Task: estimate the HSE06 result for MgV<sub>4</sub>GaC<sub>2</sub> (space group P-6m2, #187).
Answer: cell volume (Z = 1) 98.13 Å³